Computed values

Calculations on Au5AgPd2 (Pbam, No. 55) with DFT (r2SCAN) yield a dNN(Ag–Au) of 2.87 Å, a nearest-neighbour Au–Au distance of 2.87 Å and a dNN(Pd–Au) of 2.87 Å. With DFT (r2SCAN), we obtain for Ga8CuMg2 (P4/mmm, No. 123) a dNN(Cu–Ga) of 2.52 Å, a nearest-neighbour Ga–Ga distance of 2.80 Å and a dNN(Mg–Ga) of 2.90 Å. With DFT (r2SCAN), we obtain for Y2CaSi2 (P4/mbm, No. 127) a nearest-neighbour Si–Si distance of 2.41 Å, a dNN(Ca–Si) of 3.03 Å and a dNN(Y–Si) of 3.09 Å. With DFT (r2SCAN), we obtain for AmGeP2O8 (C2/m, No. 12) a dNN(P–O) of 1.51 Å, a dNN(Ge–O) of 1.83 Å and a dNN(Am–O) of 2.63 Å.